Computed values

compound, symmetry, method, result
Ge₃C, "P2/m, #10", r2SCAN meta-GGA, conventional cell volume 140.4 Å³; number of formula units Z 2
YbSBr, "Pmmn, #59", r²SCAN+rVV10, conventional cell volume (6 atoms) 167.6 Å³; volume per atom 27.94 Å³
V₃CuN, "Pm3̄m, #221", DFT (PBEsol), conventional cell volume 57.17 Å³; number of formula units Z 1; volume per atom 11.43 Å³
TlNb₃O₈, "Pmmn, #59", r2SCAN meta-GGA, conventional cell volume (24 atoms) 384.5 Å³